{"compound": "Ba₄FeRuO₈", "space_group": "Cmmm", "method": "r2SCAN+U", "F_vib(50 K) [meV atom⁻¹]": 50, "F_vib(100 K) [meV atom⁻¹]": 47, "F_vib(200 K) [meV atom⁻¹]": 34, "F_vib(298 K) [meV atom⁻¹]": 12, "F_vib(600 K) [meV atom⁻¹]": -94, "F_vib(1000 K) [meV atom⁻¹]": -293}
{"compound": "NiRh2F12", "space_group": "P-1", "method": "r2SCAN+U+rVV10", "F_vib(50 K) [meV atom⁻¹]": 58, "F_vib(100 K) [meV atom⁻¹]": 56, "F_vib(200 K) [meV atom⁻¹]": 45, "F_vib(298 K) [meV atom⁻¹]": 25, "F_vib(600 K) [meV atom⁻¹]": -73, "F_vib(1000 K) [meV atom⁻¹]": -259}